DFT results

## intermetallic CsHg4Bi3 (space group P4/mmm, tetragonal)
LDA results
remark: doubtful
density of states within about 0.2 eV of the Fermi level: 0.487 states/eV per atom

## Ca2Zn2GeSn (space group P-6m2, hexagonal)
GGA-PBEsol results
density of states within about 0.2 eV of the Fermi level: 0.189 states/eV per atom
shear modulus (Hill average): 34.52 GPa
Young's modulus (Hill average): 83.28 GPa
elastic constant C11: 132.4 GPa
elastic constant C12: 37.64 GPa
elastic constant C13: 32.14 GPa